Within band alignment in G0W0 (on r2SCAN's bands), the (116) surface of In2AlSb3 (I-4m2) is found to have a surface ionisation energy by G0W0 of 5.35 eV and a surface electron affinity by G0W0 at the most stable face of 4.39 eV.
Hf₂Ba₃O₇(001) (I4/mmm) was studied in G0W0 from r2SCAN, with the vacuum from r2SCAN, where its surface ionisation energy by G0W0 equals 5.13 eV and its surface electron affinity by G0W0 equals -0.57 eV.